With PET-MAD-S 1.6+D3(BJ) (machine-learned potential), we obtain for Ag₃NbS₄ (P4̄3m, no. 215) a cell volume of 217.4 Å³ and a number of atoms in the cell of 8. With r²SCAN, we obtain for AgAu₂In₄Pd₄Zn (Cm, no. 8) a volume of the unit cell (Z = 2) of 416.9 Å³.